DFT results

Formula & Space group & Case & Functional & Remark & Result & experiment \\
\hline
orthorhombic Au$_3$Ga & Cmcm, orthorhombic & - & r²SCAN & - & Au 5d partial density of states at the Fermi level per eV per Au atom 0.071; Ga 4s partial density of states at the Fermi level per eV per Ga atom 0.13; Ga 4p partial density of states at the Fermi level per eV per Ga atom 0.25 & - \\
Ge$_{0.21875}$Si$_{0.78125}$/Sn$_{0.03125}$Si$_{0.96875}$ interface, strained to Si$_{0.75}$Ge$_{0.25}$ (001) & - & - & HSE06 with spin–orbit coupling & - & conduction-band edge of Sn0.03125Si0.96875 above that of Ge0.21875Si0.78125 -0.111 eV; valence-band edge of Ge0.21875Si0.78125 above that of Sn0.03125Si0.96875 0.070 eV; calculated band gap E$_g$ of Ge0.21875Si0.78125 1.023 eV; calculated band gap E$_g$ of Sn0.03125Si0.96875 0.982 eV & - \\
Sr2Rh5Sn4 & Fmmm & - & r²SCAN & - & real part of the dielectric function at 633 nm -2.5; imaginary permittivity ε″ at 633 nm 13 & - \\
tetragonal LaYO$_2$Te & I4mm, tetragonal & at a temperature of 600 K & r²SCAN & - & median v$_g$ (heat carriers, lowest-κ direction) 2.2 km/s; median τ of heat-carrying phonons along the direction of lowest κ 5.8 ps & - \\
monoclinic Lu$_3$BiO$_3$ & C2/m, monoclinic & at a temperature of 300 K & r²SCAN & - & a-axis phonon thermal conductivity κ$_{ph}$ 1.2 W m⁻¹ K⁻¹; LTC along the b-axis 1.7 W m⁻¹ K⁻¹; c-axis lattice thermal conductivity 1.0 W m⁻¹ K⁻¹ & - \\
MgZr5Rh6 & Immm & - & r²SCAN & - & CIE L* 70; a* (CIELAB colour) 3; CIELAB yellow-blue coordinate b* 0.00; CIELAB chroma 3 & - \\
hexagonal ordered Ba$_{0.5}$Sr$_{0.5}$Ga$_2$ & P6/mmm, hexagonal & - & r²SCAN & - & Ba 5p orbital occupancy per atom 6.0; centroid of the occupied Ba 5p PDOS (E$_F$ = 0) -13.69 eV; Ga 4s orbital occupancy per atom 1.1; centroid of the occupied Ga 4s PDOS (E$_F$ = 0) -6.32 eV; Ga 4p orbital occupancy per atom 2.6; centroid of the occupied Ga 4p PDOS (E$_F$ = 0) -2.08 eV & - \\
rock-salt LaP & - & lattice parameters and atomic positions from r2SCAN+rVV10 & HISS & - & calculated band gap E$_g$ 0.31 eV & - \\
rhombohedral KNa$_2$BiBr$_6$ & R3, rhombohedral & Zn-on-Na substitution (site 2 of 2), substitution level 1/6 & N12 & doubtful: the moment doesn't fit the electron count, so bands are partly filled on this k-mesh & cell spin magnetic moment 0.557 μB; maximum local spin moment 0.144 μB & - \\
hexagonal Ca$_2$Ni$_{12}$P$_7$ & P-6, hexagonal & Sr-on-Ca substitution (15-fold site), substitution level 1/4 & HSE06 & - & substitutional energy 0.76 eV & - \\
tetragonal YMo$_2$Si$_2$C & P4/mmm, tetragonal & - & r²SCAN & - & mean Bader charge on yttrium atoms 1.78 e; mean Bader charge on molybdenum atoms 0.56 e; mean Bader charge on silicon atoms -0.68 e; mean Bader charge on carbon atoms -1.55 e & - \\
orthorhombic GeSiC & Imm2, orthorhombic & under uniaxial strain of +3% in the [100] direction, other dimensions fixed & PET-OMAD-S (machine-learned potential) & without LO-TO splitting & highest optical phonon frequency at Γ 641 cm-1 & - \\
TiIr & Pmma & - & r²SCAN & - & ΔH$_f$ -0.94 eV/atom & - \\
rhombohedral BeAl$_2$Ta$_2$O$_9$ & R-3c, rhombohedral & - & HSE06 & - & total magnetic moment per atom 0.00 μ_B/atom & - \\
cubic BaRhIn & P2$_1$3, cubic & - & r²SCAN & - & unscreened plasma energy of the conduction electrons 1.98 eV; lowest plasmon energy ħω_pl 9.77 eV; localized surface plasmon resonance quality factor −ε$_1$/ε$_2$ at 633 nm 0.23; opaque-surface solar absorptance α$_{sol}$ 46 %; visible light transmittance of a 10 nm film 33 %; mean imaginary part of the interband dielectric function from 800 to 2500 nm 27 & - \\
tialite (Al$_2$TiO$_5$) & - & (100) in-plane biaxial strain of +0.75% & HSE06+BSE & - & E$_b$^exc of the direct-exciton ground state 1.062 eV; energy of the first bright exciton 3.999 eV; n(589 nm) with excitonic effects 2.051 & unstrained Al2TiO5 (Cmcm): refractive index 2.06 (at 589 nm, greatest principal value) \\